LaOBr (P4/nmm)
functional: PBE
remark: it relaxed far from the starting structure
conventional cell volume (6 atoms): 148.2 Å³
volume per atom: 24.70 Å³

Rb2NaPbF6 (Fm-3m)
functional: r2SCAN
unit-cell volume: 710.0 Å³
number of formula units Z: 4
volume per atom: 17.75 Å³

TiBiS<sub>2</sub> (R-3m)
functional: r2SCAN
unit cell volume (hexagonal axes, 12 atoms): 263.5 Å³

Rh<sub>9</sub>Ti (P4/m)
functional: r2SCAN
cell volume V: 138.3 Å³
number of formula units Z: 1

InGa2AsSb2 (I-4m2)
functional: r2SCAN
volume of the conventional unit cell: 345.0 Å³
number of formula units Z: 2

ordered Hf<sub>0.25</sub>Zr<sub>0.75</sub>O<sub>2</sub> (P-4m2)
functional: PBE
volume of the conventional unit cell: 137.9 Å³
number of atoms in the cell: 12

Ca2AuGa (Amm2)
functional: r2SCAN
conventional cell volume (Z = 2): 206.2 Å³

half-Heusler NiScSb
functional: LDA
volume of the unit cell: 213.0 Å³
number of formula units Z: 4

Al<sub>3</sub>Ru<sub>7</sub> (C2/m)
functional: MACE-MPA-0 (machine-learned potential)
unit cell volume (Z = 2): 279.4 Å³

Pd<sub>3</sub>Ca<sub>2</sub> (P4/mbm)
functional: r2SCAN
conventional cell volume: 206.4 Å³
number of atoms in the cell: 10
volume per atom: 20.64 Å³

CdAgKS<sub>2</sub> (Cmme)
functional: HSEsol
unit cell volume (20 atoms): 508.4 Å³

WZrSi<sub>4</sub> (F222)
functional: PBEsol
unit cell volume (Z = 4): 352.2 Å³